Computed values

1. Fe2NiPt [P4/mmm]: r2SCAN meta-GGA largest atomic magnetic moment 3.13 μ_B, μ0M 1.64 T, unsigned degree of spin polarisation at EF 51 %, energetic preference for ferromagnetism over the lowest-lying alternative ordering 102.2 meV per magnetic atom [measured: Fe2NiPt (L1_0, P4/mmm): saturation magnetisation = 1.66 T (film on MgO, nominal 25 at.% Ni, SQUID magnetometry)]